Calculated properties

- C8H21O4PS (P-1): r2SCAN+rVV10 average Bader volume per C atom 10.3 Å3, average Bader volume per H atom 5.9 Å3, average Bader volume per P atom 6.3 Å3, average Bader volume per O atom 17.4 Å3, average Bader volume per S atom 3.8 Å3
- Sr3Pd4Ge4 (No. 71): r2SCAN average Bader volume per Sr atom 18.9 Å3, average Bader volume per Pd atom 23.9 Å3, average Bader volume per Ge atom 22.5 Å3
- MgHf2Zr2 (Cmcm): r2SCAN average Bader volume per Mg atom 8.0 Å3, average Bader volume per Hf atom 25.5 Å3, average Bader volume per Zr atom 27.4 Å3
- BiMn2O2(PO4) (No. 62): r2SCAN+U average Bader volume per Bi atom 20.5 Å3, average Bader volume per Mn atom 11.2 Å3, average Bader volume per P atom 2.8 Å3, average Bader volume per O atom 14.4 Å3
- C12H21ClO3Sn2 (P-1): r2SCAN+rVV10 average Bader volume per Sn atom 14.5 Å3, average Bader volume per H atom 7.2 Å3, average Bader volume per C atom 10.2 Å3, average Bader volume per O atom 15.5 Å3, average Bader volume per Cl atom 32.9 Å3
- ScRuSn (I4/mmm): r2SCAN average Bader volume per Sc atom 11.8 Å3, average Bader volume per Ru atom 20.0 Å3, average Bader volume per Sn atom 29.2 Å3
- Ba3Cu3Sc3InO12 (I222): r2SCAN+U average Bader volume per Ba atom 23.4 Å3, average Bader volume per Cu atom 10.7 Å3, average Bader volume per Sc atom 8.2 Å3, average Bader volume per In atom 11.1 Å3, average Bader volume per O atom 13.7 Å3
- Ba3W2O9 (No. 166): r2SCAN average Bader volume per Ba atom 21.6 Å3, average Bader volume per W atom 8.8 Å3, average Bader volume per O atom 13.0 Å3
- CsVF5 (No. 15): r2SCAN+U average Bader volume per Cs atom 34.2 Å3, average Bader volume per V atom 6.6 Å3, average Bader volume per F atom 16.0 Å3
- MnAsTe4 (No. 10): r2SCAN+rVV10 average Bader volume per Mn atom 12.1 Å3, average Bader volume per As atom 19.5 Å3, average Bader volume per Te atom 33.6 Å3
- PdCuIn4 (No. 123): r2SCAN average Bader volume per Pd atom 21.9 Å3, average Bader volume per Cu atom 17.0 Å3, average Bader volume per In atom 22.2 Å3
- Cs3GeAsSe5 (No. 14): r2SCAN+rVV10 average Bader volume per Cs atom 39.0 Å3, average Bader volume per Ge atom 15.8 Å3, average Bader volume per As atom 22.9 Å3, average Bader volume per Se atom 39.0 Å3
- Ta4Nb4Tc (I4/mmm): r2SCAN average Bader volume per Ta atom 17.6 Å3, average Bader volume per Nb atom 16.9 Å3, average Bader volume per Tc atom 19.3 Å3
- Rb2Mg(SO4)2·6H2O (P21/c): r2SCAN average Bader volume per Rb atom 27.2 Å3, average Bader volume per Mg atom 4.6 Å3, average Bader volume per H atom 1.7 Å3, average Bader volume per S atom 3.6 Å3, average Bader volume per O atom 17.9 Å3
- Ca5Pu3N8 (No. 166): r2SCAN average Bader volume per Ca atom 12.2 Å3, average Bader volume per Pu atom 16.2 Å3, average Bader volume per N atom 15.9 Å3
- Na3Sr(BO3)2 (No. 164): r2SCAN average Bader volume per Na atom 9.4 Å3, average Bader volume per Sr atom 17.7 Å3, average Bader volume per B atom 1.7 Å3, average Bader volume per O atom 19.3 Å3
- LaCoSb2 (I4/mmm): r2SCAN average Bader volume per La atom 22.6 Å3, average Bader volume per Co atom 14.8 Å3, average Bader volume per Sb atom 30.8 Å3
- Ba5BiAs2 (No. 140): r2SCAN+rVV10 average Bader volume per Ba atom 32.6 Å3, average Bader volume per Bi atom 64.7 Å3, average Bader volume per As atom 42.1 Å3
- Co2Te2BrCl (No. 25): r2SCAN+rVV10 average Bader volume per Co atom 11.4 Å3, average Bader volume per Te atom 26.8 Å3, average Bader volume per Br atom 30.6 Å3, average Bader volume per Cl atom 26.6 Å3
- In2Pa2Se5 (No. 64): r2SCAN+rVV10 average Bader volume per In atom 29.1 Å3, average Bader volume per Pa atom 20.3 Å3, average Bader volume per Se atom 29.5 Å3
- MgAg14Ge (No. 38): r2SCAN average Bader volume per Mg atom 6.1 Å3, average Bader volume per Ag atom 18.0 Å3, average Bader volume per Ge atom 20.1 Å3
- CaCoIrAs2 (No. 119): r2SCAN average Bader volume per Ca atom 13.5 Å3, average Bader volume per Co atom 13.1 Å3, average Bader volume per Ir atom 21.5 Å3, average Bader volume per As atom 20.1 Å3
- Mg2Rh5P3 (Cmc21): r2SCAN average Bader volume per Mg atom 5.3 Å3, average Bader volume per Rh atom 17.3 Å3, average Bader volume per P atom 14.7 Å3
- SrYCuTe3 (No. 11): r2SCAN+rVV10 average Bader volume per Sr atom 20.3 Å3, average Bader volume per Y atom 16.1 Å3, average Bader volume per Cu atom 15.6 Å3, average Bader volume per Te atom 43.6 Å3